DFT results

crystal & symmetry & method & result \\
\hline
L12 Al3Sc & - & r2SCAN+SOC & conventional cell volume (4 atoms) 68.21 Å³ \\
trigonal Fe2MgO9Sr3 & P-3m1, #164 & MACE-MPA-0 (machine-learned potential) & cell volume (Z = 1) 181.7 Å³ \\
hexagonal B2GeHf2 & P-6m2, #187 & r2SCAN & cell volume 67.20 Å³; number of atoms in the cell 5; volume per atom 13.44 Å³ \\
tetragonal Ir2Nb2Sr & I4/mmm, #139 & AM05 & volume of the unit cell (10 atoms) 207.8 Å³ \\